First-principles data

r2SCAN predicts that monoclinic KNa3Nb2SbAsO12 (No. 12) has a cell volume V (Z = 2) of 534.0 Å³ and a volume per atom of 13.35 Å³.